PET-OMat-S (machine-learned potential) predicts that Ga6ScLuN8 (C2/m) has a cell volume V (32 atoms) of 340.2 Å³.
DFT-r2SCAN predicts that aluminum monoxycarbide (P-4m2) has a cell volume V (Z = 1) of 44.26 Å³.
r²SCAN+rVV10 predicts that Mn2TaSc2 (Cmmm) (remark: doubtful) has a cell volume V (Z = 2) of 179.2 Å³.
DFT-HSE06 gives HgCd2Se3 (Cc) a cell volume V of 699.7 Å³ and a number of formula units Z of 4.
DFT-HSE06 predicts that PbZnAg2S4 (I-4) has a cell volume V (Z = 2) of 382.7 Å³ and a volume per atom of 23.92 Å³.
PET-OMAD-S (machine-learned potential) predicts that ordered Y2AgIn0.5Ga0.5 (R-3m) has a cell volume V (hexagonal axes, 24 atoms) of 562.7 Å³ and a volume per atom of 23.45 Å³.
DFT-r2SCAN predicts that PtPdP (Pnma) has a cell volume V (12 atoms) of 181.0 Å³ and a volume per atom of 15.08 Å³.
DFT-r2SCAN gives NbVReMoB4 (Amm2) a cell volume V (Z = 4) of 324.7 Å³.
DFT-r2SCAN gives Sc3Se2S2 (C2/m) a cell volume V (14 atoms) of 304.4 Å³ and a volume per atom of 21.74 Å³.
DFT-r2SCAN gives AgPt8 (P-31m) a cell volume V (9 atoms) of 139.0 Å³.
DFT-PBEsol gives magnesia a cell volume V (8 atoms) of 74.96 Å³.
r²SCAN+rVV10 predicts that Bi2EuSrCs2 (P-4m2) has a cell volume V (6 atoms) of 289.3 Å³ and a volume per atom of 48.21 Å³.
rVV10 gives C6H17PN2O5 (P-1) (remark: doubtful: the cell isn't fully relaxed) a cell volume V of 490.2 Å³ and a number of formula units Z of 2.
DFT-PBEsol gives cubic antiperovskite PbCa3O a cell volume V of 111.0 Å³ and a number of atoms in the cell of 5.
MACE-MPA-0 (machine-learned potential) predicts that BaAu2SnS2Se2 (C2) has a cell volume V of 476.1 Å³, a number of atoms in the cell of 16 and a volume per atom of 29.76 Å³.
DFT-HSE06 gives lithium antimonate (R-3c) a cell volume V (hexagonal axes) of 308.4 Å³ and a number of atoms in the cell of 30.